Compound & Theory & Superconducting temperature by isotropic Eliashberg theory in r2SCAN, with any correction for spin-orbit coupling [K] \\
\hline
MnP-type palladium monogermanide & isotropic Eliashberg theory in r²SCAN & 0.0 \\